r²SCAN+rVV10 gives orthorhombic AlGaN2(010)/cubic Rh(100) (remark: this method missed its lab check) a static permittivity of the film's bulk crystal along the normal of 8.62 and an electronic permittivity of the film's bulk crystal along the normal of 4.74.